## YAuSi (P63mc), (11-20) surface, 10.6 Å film
r2SCAN+D3(BJ)-ATM+SOC results
density of states within about 0.2 eV of the Fermi level: 0.296 states/eV per atom